Computed values

trigonal AgNiIrF6 [P-31c, no. 163], 600 K
functional: r2SCAN+U
median speed (heat carriers along the worst direction): 1.1 km/s
median lifetime (heat carriers along the worst direction): 3.5 ps

orthorhombic BiSbTe [Pnma, no. 62], 600 K
functional: r2SCAN+rVV10
median speed (heat carriers along the worst direction): 0.86 km/s
median lifetime (heat carriers along the worst direction): 12 ps

rhombohedral BSeF [R3m, no. 160], 300 K
functional: r2SCAN+rVV10
median speed (heat carriers): 3.8 km/s

TaSe3 [P21/m], at 600 K
functional: r2SCAN+rVV10
median speed (heat carriers along the best direction): 1.6 km/s
median lifetime (heat carriers along the best direction): 8.6 ps

β-SeO2, 300 K
functional: r2SCAN+rVV10
median speed (heat carriers along the best direction): 2.2 km/s

WSeS [P-6m2], at 300 K
functional: r2SCAN+rVV10
median speed (heat carriers along the worst direction): 1.3 km/s
median lifetime (heat carriers along the worst direction): 85 ps

MnGaIrO6 [C2/c], at 300 K
functional: r2SCAN+U
median speed (heat carriers along the worst direction): 2.0 km/s
median lifetime (heat carriers along the worst direction): 15 ps

tetragonal LaBiO2Te [I4mm, no. 107], 300 K
functional: r2SCAN meta-GGA
median speed (heat carriers along the worst direction): 1.3 km/s
median lifetime (heat carriers along the worst direction): 4.9 ps